DFT results

According to r2SCAN+rVV10, C15H12N4O2 (P-1) has an atomic volume of 9.1 Å³/atom.

According to r²SCAN, Nd2US5 (Pnma) (remark: 4f levels left out) has an energy above the ground-state hull of 0.0 meV per atom, a calculated density of 6.23 g/cc and a net moment of the non-4f electrons of 2 μB per formula unit.